antiperovskite Sc3InC / LDA / unit cell volume (5 atoms) 88.38 Å³ / volume per atom 17.68 Å³